Simulation summary

DFT (PBEsol) run on FrHPo [No. 38] finished: volume of the conventional unit cell = 444.6 Å³, number of atoms in the cell = 12
EAM (force field) run on Co2Ni3Cu2 [No. 8] finished: unit cell volume (Z = 2) = 157.0 Å³
DFT (PBE) run on KCl (potassium chloride) finished: unit cell volume (Z = 4) = 259.9 Å³, volume per atom = 32.49 Å³
r²SCAN+rVV10 run on Cs2AgAuI4 [No. 8] finished: cell volume V = 673.8 Å³, number of formula units Z = 2, volume per atom = 42.11 Å³
DFT (PBEsol) run on In3Se2 [No. 43] finished: volume of the conventional unit cell (40 atoms) = 1002 Å³
MACE-MPA-0 (machine-learned potential) run on Nb2CO [R-3m] finished: unit cell volume (hexagonal axes) = 138.7 Å³, number of atoms in the cell = 12
SevenNet-l3i5 (machine-learned potential) run on LuBiO4 [No. 15] finished: unit-cell volume (Z = 4) = 312.5 Å³
DFT (PBEsol) run on TaOSe [No. 31] finished: conventional cell volume (Z = 2) = 99.28 Å³
DFT (PBEsol) run on LaScPd2In2 [No. 164] finished: volume of the conventional unit cell = 129.2 Å³, number of formula units Z = 1
DFT-LDA run on Se2O [No. 5] finished: unit cell volume = 104.3 Å³, number of formula units Z = 2, volume per atom = 17.39 Å³
r2SCAN meta-GGA run on CsVWO6 [No. 70] finished: unit cell volume = 2520 Å³, number of atoms in the cell = 144
r2SCAN meta-GGA run on DyNi4Cd [No. 216] finished: cell volume V (24 atoms) = 336.0 Å³
HSEsol run on Ta2NbWRu2 [No. 65] finished: unit cell volume (12 atoms) = 187.6 Å³
DFT (PBEsol) run on In3Al4P4Bi3 [R3m] finished: unit cell volume (hexagonal axes, Z = 3) = 1101 Å³
vdW-DF-cx run on CsCl3 [No. 166] (remark: doubtful: it relaxed to a cell whose proportions differ from the given one's by over 8%) finished: unit cell volume (hexagonal axes, 12 atoms) = 556.3 Å³
r2SCAN meta-GGA run on SrAs2S4 [P1] finished: unit cell volume (7 atoms) = 184.9 Å³